Calculated properties

[DFT-r2SCAN] hexagonal nickel antimonide: electron-phonon resistivity at 300 K = 8 μΩ cm
[DFT-PBEsol] Al (Fm-3m), at 3 GPa: electron-phonon resistivity at 300 K = 2 μΩ cm [measured: Al (Fm-3m) at ambient pressure: resistivity = 2.65 μΩ cm (293 K)]